Computed values

- CsBiMgSe$_{3}$ (P2$_{1}$/m, monoclinic): r2SCAN+rVV10 volume of the unit cell 404.2 Å³, number of formula units Z 2
- TaWCN (Pmm2, orthorhombic): MACE-MPA-0 (machine-learned potential) volume of the unit cell (Z = 1) 42.27 Å³
- indium tantalate (InTaO$_{4}$) (P2$_{1}$/c, monoclinic): vdW-DF3-opt1 volume of the unit cell 291.3 Å³, number of atoms in the cell 24
- TaMoSe3Te (P3m1): rVV10 volume of the unit cell 140.1 Å³, number of atoms in the cell 6
- anatase titania: MACE-MPA-0 (machine-learned potential) volume of the unit cell 141.7 Å³, number of atoms in the cell 12
- Mn$_{3}$Pb (Pm-3m, cubic): DFT-r2SCAN (remark: not the ground state) volume of the unit cell (Z = 1) 72.92 Å³
- Rh$_{2}$CrSb (I4/mmm, tetragonal): DFT-r2SCAN volume of the unit cell 121.9 Å³, number of formula units Z 2
- AgCd$_{2}$AlSe$_{4}$ (I-42m, tetragonal): MN15 volume of the unit cell 421.5 Å³, number of formula units Z 2
- Mn$_{4}$TiN$_{5}$ (I4/m, tetragonal): DFT-r2SCAN volume of the unit cell (20 atoms) 188.6 Å³
- Au2CuSn (P-6m2): PET-OMat-S (machine-learned potential) (remark: doubtful: it relaxed to a cell whose proportions differ from the given one's by over 8%) volume of the unit cell (4 atoms) 82.23 Å³
- SrCu$_{9}$Si$_{2}$ (I4$_{1}$/amd, tetragonal): DFT-r2SCAN volume of the unit cell (48 atoms) 656.2 Å³
- Sc$_{3}$InAl$_{2}$N$_{6}$ (Amm2, orthorhombic): DFT-r2SCAN volume of the unit cell 257.3 Å³, number of atoms in the cell 24